Calculated properties

## MgZn3S4 [I-42m]
DFT-r2SCAN results
average total dielectric constant (electronic + ionic): 8.0
average polar optical phonon (POP) energy: 44 meV
mean energy of the phonon modes ⟨E<sub>ph</sub>⟩: 28 meV

## hexagonal GaSr<sub>6</sub>N<sub>5</sub> [P6<sub>3</sub>/mcm, #193]
DFT-r2SCAN results
average total dielectric constant (electronic + ionic): 14.4
average polar optical phonon (POP) energy: 48 meV
mean energy of the phonon modes ⟨E<sub>ph</sub>⟩: 29 meV